When substitutional iodine on the sulfur site (I_S) (site 4 of 4) in TaS₄ [#15] (1 of 32 replaced) is calculated with HSE06+D3(BJ), the calculated widest DOS gap near the Fermi level E_F is 1.057 eV and the calculated gap between the highest occupied and lowest unoccupied levels is 0.000 eV. When 1L-MoSSe (Se side down) in contact with IrTe₂ is calculated with r2SCAN+rVV10 with HSE06 band edges (remark: this method failed a lab check: a barrier's change between two contacts, against spectra), the n-type Schottky barrier height is 1.15 eV and the p-type Schottky barrier height is 0.795 eV. We ran MACE-MPA-0 (machine-learned potential) on LaYV₂O₈ [#119] (pressure: 9 GPa) and found that its V/N is 13.8 Å³ per atom. When MoIr₂ [#63] is calculated with optB88-vdW, the DOS within ~0.2 eV of E_F is 0.685 states/eV per atom. We ran G0W0+BSE on Rb₂MgH₄ [#139] and found that its binding energy of the first direct exciton is 0.746 eV, its lowest bright exciton energy is 5.357 eV and its index of refraction at 589 nm (excitons included) is 1.815. When MnSb₂Se₄ [#12] is calculated with r2SCAN+rVV10, the stiffness matrix element C46 is -1.6 GPa. We ran r2SCAN+U on Ba₃Sn₂MoO₉ [#12] and found that its phonon cutoff frequency is 775 cm-1, its ⟨ω_ph⟩ is 294 cm-1, its Θ_D from the first moment of the phonon DOS is 563 K, its largest phonon band gap is 66 cm-1, its ZPE is 54.6 meV/atom and its gravimetric heat capacity at constant volume (298 K) is 0.347 J/(g K). When Rh₂Al₅ [#194] is calculated with r2SCAN meta-GGA, the average linear coefficient of thermal expansion (CTE) at 1000 K is 9.6 ×10⁻⁶ K⁻¹ and the average linear coefficient of thermal expansion (CTE) at 1300 K is 9.7 ×10⁻⁶ K⁻¹. We ran r2SCAN meta-GGA on CaAg₁₀Zn₂ [#69] and found that its minimum over directions of the r2SCAN phonon-limited resistivity ρ at 300 K is 7.57 μΩ·cm. When Na₃Tm₂ScSe₆ [#12] is calculated with r2SCAN meta-GGA, the V/N is 24.2 Å³ per atom. We ran r2SCAN+rVV10 on Ba₄TeSeS₂ [#10] (at T = 600 K) and found that its intragrain lattice thermal conductivity along a for a grain size of 100 nm is 1.1 W m-1 K-1, its intragranular κ_lat along the b axis (grain size 100 nm) is 1.2 W m-1 K-1 and its intragrain lattice thermal conductivity along c for a grain size of 100 nm is 1.2 W m-1 K-1. We ran HSE06 hybrid DFT on Na3LiWO5 [P-1] and found that its ε_∞ is 3.09, its index of refraction is 1.76, its linear birefringence is 0.077, its normal-incidence reflectance below the band gap is 0.075 and its electronic polarisability is 11.1 Å³ per formula unit. We ran r2SCAN meta-GGA on a random alloy of Cu0.75Ag0.25CrSe2 [R3m] and found that its V/N is 19.6 Å³ per atom. We ran MACE-MPA-0 (machine-learned potential) on MoAgNi₂ [#119] and found that its lowest zone-center optical phonon frequency (negative if imaginary) is 107.8 cm-1. We ran r2SCAN meta-GGA on Al₂BAs₃ [#156] (+3% isotropic strain within the (0001) plane) and found that its (0001) out-of-plane strain is -1.227 %. When Zn4AlO5 [I-4] is calculated with r2SCAN meta-GGA, the magnetic moment per atom is 0.00 μ_B/atom. We ran r2SCAN meta-GGA on MgPd5Te [P4/mmm] and found that its incompressibility is 135 GPa. When GdIn₃ [#221] is calculated with r2SCAN meta-GGA, the shear modulus G is 30.6 GPa, the modulus of elasticity is 78.4 GPa, the ν is 0.28, the calculated density is 8.38 g cm⁻³, the hydrostatic bulk modulus is 59.6 GPa and the universal anisotropy is 0.02. We ran r2SCAN meta-GGA on ScCu₆Zn₆ [#71] and found that its Bader volume averaged over Sc sites is 11.7 Å³, its Bader volume averaged over Cu sites is 13.2 Å³ and its Bader volume averaged over Zn sites is 14.1 Å³. We ran r2SCAN meta-GGA on the 119Sn Mössbauer effect in TiMo₂Sn [#40] and found that its isomeric shift of Sn referred to CaSnO₃ or SnO₂ is 1.38 mm/s, its Sn quadrupole splitting is 0.14 mm/s, its electric field gradient V_zz at Sn is 1.48 ×10²¹ V/m² and its asymmetry parameter of the electric field gradient at Sn is 0.99. We ran r2SCAN meta-GGA on Mg₇MnO₈ [#123] and found that its calculated density is 3.864 g cm⁻³, its average nearest-neighbor distance is 2.096 Å, its a is 4.233 Å, its c-axis length is 8.470 Å and its mean Mn-site bond distance (CN = 6) is 2.141 Å. We ran r2SCAN+U on RbAgNpCl₆ [#163] and found that its ΔH_f is -1.83 eV atom⁻¹. We ran MACE-MPA-0 (machine-learned potential) on the (101) surface of Mo2Pd3 [I4/mmm] (8.1 Å film) and found that its surface formation energy is 2.00 J/m2. When Cs2Zn(CO3)2 [R-3m] is calculated with r2SCAN+rVV10, the convex hull distance ΔE_hull is 75 meV/atom, the cohesive energy is 4.97 eV atom⁻¹ and the calculated density is 4.59 g cm⁻³.